Simulation summary

[DFT (r2SCAN)] LaPt₂Be₂ (Fddd): total spin moment = 0.00 μB per formula unit